Simulation summary

We ran DD-r2SCANH with spin-orbit coupling on LuTeI [P3m1] and found that its excess of the least direct gap over the band gap by DD-r2SCANH is 0.86 eV.
When YNi₄B [Imma] is calculated with r²SCAN, the formation energy is -0.4 eV/atom.
When Cd(NH3)I2 [Cm] is calculated with HSE, the calculated least direct gap is 3.19 eV.
We ran r2SCAN+rVV10 on KLiBr₂ [R3̄m] and found that its density is 3.17 g/cm³, its energy above competing phases is 46 meV/atom and its cohesive energy is 3.19 eV/atom.
When Cu3In3SiSe8 [P-4] is calculated with DD-r2SCANH with spin-orbit coupling, the calculated band gap is 1.4 eV.
When MoSTe [F4̄3m] is calculated with PET-OMAD-S (machine-learned potential), the longitudinal speed of sound in a polycrystal is 3.587 km/s, the transverse speed of sound in a polycrystal is 1.552 km/s and the elastic Debye temperature is 186.8 K.
We ran r²SCAN on LiMgPS₄ [I4̄] and found that its largest coupling of a longitudinal thickness vibration is 1.1 %, its largest longitudinal piezoelectric strain coefficient is 7.0 pC/N, its largest longitudinal piezoelectric stress coefficient is 0.18 C/m², its largest transverse coefficient e31,f of a clamped film is 0.34 C/m², its largest longitudinal piezoelectric voltage coefficient is 117.1 mV m/N and its largest harvesting figure e31,f²/ε is 1.9 GPa.
When NaScBr₄ [C2/c] is calculated with r²SCAN, the density is 3.31 g/cm³ and the cohesive energy is 3.59 eV/atom.
When YHfNbO₆ [P1̄] is calculated with r²SCAN, the net magnetic moment is 0.0 μB/atom.
We ran LDA on MnP-type PdSi and found that its density of states within about 0.2 eV of the Fermi level is 0.229 states/eV per atom.
When ErPdGa [Pnma] is calculated with GGA-PBE, the density is 9.76 g/cm³, the energy above competing phases is -52 meV/atom and the states at Fermi level is 0.55 per eV per atom.
When YIrC [P2₁3] is calculated with r²SCAN, the formation energy is -0.5 eV/atom.
We ran r²SCAN on Ca₃Y₄Te₉ [R3̄m] and found that its density is 4.86 g/cm³, its energy above competing phases is 46 meV/atom and its cohesive energy is 4.43 eV/atom.
We ran r2SCAN+rVV10 on Mg2MnC2 [P-3m1] and found that its density is 3.38 g/cm³, its energy above competing phases is 373 meV/atom, its cohesive energy is 4.16 eV/atom and its states at Fermi level is 0.28 per eV per atom.
When Rb₂MoCl₄ [P4/mmm] is calculated with r2SCAN+U+rVV10, the density is 2.99 g/cm³ and the energy above competing phases is 70 meV/atom.
We ran r²SCAN on Hf₂VCo [Fm3̄m] and found that its net magnetic moment is 1.0 μB/atom.